First-principles data

Formula, Symmetry, Method, "Computed smallest direct band-gap energy E_g,dir [eV]", Theoretical density [g cm⁻³], Energy above the lowest-energy combination of other phases [meV per atom]
H1 Lu1 Se1, "P6₃/mmc, hexagonal", HSEsol, 2.60, 9.27, 43